Task: estimate the GW (G0W0 from r2SCAN) result for orthorhombic boron oxyfluoride (BOF) (#61).
Answer: calculated VBM–CBM gap 13.41 eV

Task: estimate the r2SCAN result for amorphous Fe$_{53}$Co$_{31}$B$_{16}$ (remark: a learned potential made the glass).
Answer: vibrational specific heat (harmonic, T = 500 K) 0.479 J g⁻¹ K⁻¹ and vibrational specific heat (harmonic, T = 600 K) 0.486 J g⁻¹ K⁻¹

Q: What does r2SCAN give for substitutional P on the Si site at the β-Si$_3$N$_4$/Si(111) interface (1.95×10¹⁴ per cm²) (remark: another sort of site lies lower; a nearly equal site gives another shift; an idealized interface; this method failed its lab check)?
A: The segregation energy from bulk Si is -0.19 eV and the upward shift of the Si$_3$N$_4$ band edges relative to silicon caused by the dopant is 0.05 eV.

Task: estimate the HSE06 result for La2YB10O19 (C2).
Answer: calculated minimum vertical gap between the valence and conduction bands 0.37 eV

Task: estimate the PBEsol result for triclinic In$_5$SnBi$_2$SbTe (#1).
Answer: polycrystalline transverse sound velocity 1.603 km/s and Debye temperature derived from elastic moduli 161.0 K

Task: estimate the r2SCAN result for CsZr2(AsO4)3 (R-3c) (at 300 K).
Answer: κ$_{lat}$ (grain size 100 nm) 1.3 W m⁻¹ K⁻¹ and constant-volume heat capacity 1.86 MJ/(m³ K)

Task: estimate the r2SCAN result for tetragonal Sc$_2$TaRh$_5$B$_2$ (#127).
Answer: interband imaginary permittivity ε″ at 3 eV 19 and interband imaginary permittivity ε″ at 5 eV 15

Q: What does WC give for tetragonal Ba$_2$SeH$_2$ (#139) (+1% biaxial strain in the (100) plane)?
A: The elastic strain energy is 1.087 meV atom⁻¹ and the mean biaxial stress (tension positive) is 0.834 GPa.

Q: What does r2SCAN give for the TiRu/Si (110) interface?
A: The interface energy is 0.66 J m-2.

Q: What does r2SCAN give for rhombohedral Ca$_2$Ir$_3$Ga (#166)?
A: The ratio of absorption cross-section to particle volume for a small sphere suspended in water at wavelengths of 400 to 700 nm is 17 μm²/μm³ and the ratio of absorption cross-section to particle volume for a small sphere suspended in water at wavelengths of 700 to 1350 nm is 4.6 μm²/μm³.

Task: estimate the MACE-MPA-0 (machine-learned potential) result for CaZrIr2 (P4/mmm) (remark: without LO-TO splitting).
Answer: top zone-centre optical mode 228 cm⁻¹

Task: estimate the r2SCAN result for tetragonal Pd$_2$AuGa (#123).
Answer: principal component of the electric field gradient at the palladium site -7.91 ×10²¹ V/m², (V$_{xx}$ − V$_{yy}$)/V$_{zz}$ at the Pd site 0.20, Pd quadrupolar coupling constant C$_Q$ (absolute value) 126 MHz, highest ν$_{NQR}$(Pd) 37.6 MHz, principal component of the electric field gradient at the gallium site -1.62 ×10²¹ V/m² and (V$_{xx}$ − V$_{yy}$)/V$_{zz}$ at the Ga site 0.00

Task: estimate the PBEsol result for a neutral Li interstitial in AlVO4 (P2/c) (24-atom cell, from the pure elements).
Answer: formation enthalpy -1.63 eV

Q: What does r2SCAN+U give for triclinic Ag$_3$FeF$_8$ (#1)?
A: The site-averaged Fe spin moment (incl. induced contributions) is 5 Bohr magnetons.

Q: What does r2SCAN with HSE06 band edges give for K replacing Ba ($\mathrm{K_{Ba}}$) in Ruddlesden-Popper barium orthostannate (#139) (remark: further charges may be stable)?
A: The ZPL energy for electron capture by the 0 charge state is 3.49 eV, the relaxation energy for electron capture in charge state 0 is 0.88 eV, the average phonon energy for electron capture in charge state 0 is 45 meV, the lower bound on the electron–phonon coupling strength (Huang–Rhys S) for electron capture at defect charge 0 is 19.8, the classical nonradiative multiphonon (NMP) barrier for electron capture in charge state 0 is 1.92 eV and the luminescence band maximum for radiative capture of an electron by the defect with charge 0 is 2.61 eV.

Task: estimate the HSE06 result for orthorhombic LiEuO$_2$ (#62).
Answer: calculated minimum vertical gap between the valence and conduction bands 3.48 eV